First-principles data

| formula | symmetry | functional | result |
|---|---|---|---|
| sodium scandium bromide Na2ScBr5 | Cmcm | r²SCAN+rVV10 | V/N 31.8 Å3/atom |
| LiBaCeCl6 | P-31c | r²SCAN+U | formation enthalpy -2.58 eV atom⁻¹ |